DFT results

At the r²SCAN+rVV10 level, Zr₂Te₂Se (P3̄m1, no. 164) shows a monolayer thickness excluding van der Waals radii of 6.62 Å, a lattice strain on going from bulk to free-standing monolayer of 0.0 %, a center-to-center distance between adjacent layers in the bulk of 10.00 Å and a d_min (interlayer, atom to atom) of 4.06 Å.
According to r2SCAN meta-GGA, WRu₅Ga₄ (P4/mmm, no. 123) has a N(EF) including spin-orbit coupling of 0.77 per eV per atom.